Calculated properties

Formula & Symmetry & System & measured & Method & Remark & Result \\
\hline
ordered BaTe0.5Se0.5 & R-3m & electrons in the conduction band & - & HSE06 + spin-orbit coupling & - & Seebeck coefficient at 600 K (doping 1e+18 per cm³) -580 μV/K; Seebeck coefficient at 600 K (doping 1e+19 per cm³) -382 μV/K; Seebeck coefficient at 600 K (doping 1e+20 per cm³) -194 μV/K; Seebeck coefficient at 600 K (doping 1e+21 per cm³) -60 μV/K \\
Cr2Ru3Rh4 & P-1 & - & - & r2SCAN & - & states at the Fermi level 0.88 per eV per atom \\
Hf6PtSb2 & P-62m & - & - & r2SCAN & - & states at the Fermi level 0.49 per eV per atom \\
NaRhTe2 & P-3m1 & - & - & SCAN+rVV10 & - & volume 24.4 Å³/atom \\
Zr4HfSiN2 & P-6m2 & +2.4% biaxial strain in the (0001) plane, other dimensions held & - & r2SCAN & - & density of states within about 0.2 eV of the Fermi level 0.636 states/eV per atom; energy relative to the unstrained cell 20.36 meV/atom; mean in-plane stress, positive in tension 7.688 GPa \\
trigonal MgCl2(0001)/monoclinic As2Te3(001) interface & - & - & - & r2SCAN+rVV10 & - & work of separation 0.166 J/m²; shortest distance across 3.45 Å; interface dipole -0.0798 eV \\
InSnBi & I4mm & - & - & PET-OMat-S (machine-learned potential) & - & bulk modulus 43 GPa \\
spinel NiCo2S4 & - & - & - & r2SCAN & - & bulk modulus 135 GPa \\
KCrO3Cl & P21/c & electrons in the conduction band & - & r2SCAN + spin-orbit coupling & The electrons are so heavy that they may hop rather than move in bands, which the calculation assumes & Seebeck coefficient at 300 K (doping 1e+18 per cm³) -743 μV/K; Seebeck coefficient at 300 K (doping 1e+19 per cm³) -545 μV/K; Seebeck coefficient at 300 K (doping 1e+20 per cm³) -348 μV/K; Seebeck coefficient at 300 K (doping 1e+21 per cm³) -160 μV/K \\
La3Mg2Pd4 & C2/m & - & - & r2SCAN & - & interband ε2 (3 eV) 11; interband ε2 (5 eV) 5.8 \\
alpha-Ti & P63/mmc & - & bulk modulus = 108.4 GPa (α (hcp), 293 K) & PET-MAD, Reuss's bound at 300 K, on a structure that the potential relaxed and DFT didn't & - & bulk modulus 98 GPa \\
chalcopyrite AgAlS2 & - & substitutional Sb impurity at the Ag site, sublattice concentration 1/10 & - & r2SCAN & - & lattice constant a 5.805 Å; lattice constant c 10.24 Å; change in volume per atom 1.579 % \\